* SbSe (P-3m1): r²SCAN+rVV10 energy above the hull (EAH) 22 meV per atom, cohesive energy per atom 2.97 eV/atom, DOS at EF 0.03 per eV per atom, Sommerfeld constant without mass enhancement 0.14 mJ/(mol K²), density 5.94 g/cm³, energy of formation including the spin-orbit interaction -0.212 eV/atom